Computed values

Q: What does PBEsol barriers and modes in the five-frequency model give for antimony in copper at −1.5 GPa and 330 °C (remark: positive pressure is hydrostatic tension)?
A: The base-10 logarithm of the solute diffusivity D in cm²/s is -17.01.